Compound  Space group  Theory  Strongest infrared line [cm-1]  Strongest infrared line's intensity [km/mol]  Total infrared intensity [km/mol]  Highest polar longitudinal frequency [cm-1]
CrSrF₄  I4/mcm  r2SCAN+U and HSE06  467  363  1339  570
Ga₂ZnTe₂S₂  P1  r2SCAN+rVV10 and r2SCAN  317  424  1967  362
Cd₈Te₇Se  F4̄3m  r2SCAN+rVV10 and r2SCAN  141  1447  2035  174
SrSiAs2  I-42d  r2SCAN+rVV10 and r2SCAN  407  497  1305  429
V₂Ca₃Si₃O₁₂  P1̄  r2SCAN+U and PBEsol+U  805  1645  17036  979
Re₂CoBa₄O₁₂  R3̄m  r2SCAN+U and HSE06  319  4700  18532  843